First-principles data

K2HgSiS4 in I-42m by GGA-PBEsol (remark: doubtful: the cell is unstable against strain in DFT) → elastic constant C11 39.02 GPa, elastic constant C12 32.74 GPa, elastic constant C13 24.74 GPa, elastic constant C33 75.65 GPa, elastic constant C44 -20.97 GPa
Co5 Ge1 Mn6 in Pmmm by r²SCAN → bulk modulus 159 GPa
melt-quenched amorphous Si₀.₈₄Zr₀.₁₆O₀.₆₆₉N₀.₈₈₇ by r2SCAN+rVV10 (remark: a learned potential made the glass) → mean Born charge (N) -2.42 e, mean Born charge (O) -2.04 e, mean Born charge (Si) 3.31 e, mean Born charge (Zr) 4.56 e
Cl1 Cs2 I5 Th1 in I4mm by HSE → computed least direct gap 3.79 eV, computed band gap with spin-orbit coupling 3.53 eV, computed least direct gap with spin-orbit coupling 3.53 eV